According to r2SCAN with spin–orbit coupling, tetragonal Rb2CdSiTe4 (space group #121) has a r2SCAN band gap with spin-orbit coupling of 1.22 eV. At the r2SCAN level, tetragonal RbLiZnO2 (space group #119) shows an energy above hull (E_hull) of 0.0 meV atom⁻¹, an E_coh per atom of 3.58 eV/atom and a density of 4.51 g/cm³. According to r2SCAN with spin–orbit coupling, conduction electrons in distorted-rutile NbO2 (space group #88) (remark: The undoped crystal's own electrons and holes change the coefficient by 10 μV/K or more up to 10¹⁹ per cm³ at 600 K and up to 10²⁰ at 900 K, and the second set's often at heavier doping and lower temperature too. Those values hang on the gap, and on giving electrons and holes the same relaxation time. r2SCAN usually makes a gap too narrow. HSE06 gives these bands a gap of 1.49 eV) has a peak thermoelectric power factor per relaxation time at 300 K of 17 ×10¹⁰ W/(m K² s), a peak thermoelectric power factor per relaxation time at 600 K of 28 ×10¹⁰ W/(m K² s) and a peak thermoelectric power factor per relaxation time at 900 K of 31 ×10¹⁰ W/(m K² s). According to r2SCAN+rVV10, orthorhombic Sr3LaTe4 (space group #65) has a volume per atom of 35.8 Å3/atom. At the r2SCAN+rVV10 level, Tl2CuMgCl5 (space group Cmc21) shows an energy above hull (E_hull) of 32 meV atom⁻¹, an E_coh per atom of 3.32 eV/atom, a density of 4.99 g/cm³ and a formation energy with SOC of -1.372 eV/atom. At the r2SCAN+rVV10 and r2SCAN level, Ba3NbAs3O (space group Pnma) shows a dimensionless Fröhlich hole–phonon coupling constant of 2.01 and a binding energy of the hole polaron of 43 meV. According to GAM, CaVO2H (space group P4/mmm) (remark: doubtful: it includes the strain energy of another functional's geometry) has a formation energy per atom of -1.58 eV/atom. According to r2SCAN, monoclinic Y2FeSn2 (space group #12) has a ⟨V_Bader⟩(Y) of 17.9 Å3, a ⟨V_Bader⟩(Fe) of 19.2 Å3 and a ⟨V_Bader⟩(Sn) of 33.0 Å3. At the r2SCAN level, orthorhombic Pt5Cu (space group #65) shows an ε2 at 3 eV excluding the intraband (Drude) term of 11 and an ε2 at 5 eV excluding the intraband (Drude) term of 4.7. At the HSE06 level, rhombohedral Sr2ScWO6 (space group #148) shows a calculated band gap Eg of 0.82 eV. At the r2SCAN+rVV10 level, tetragonal La4Ge2AsCl (space group #139) shows a volume per atom of 29.0 Å3/atom. According to LDA, the (110) surface of Sc5Co2 (space group C2/c) (10.8 Å film) has a DOS near EF (about ±0.2 eV) of 1.103 states/eV per atom.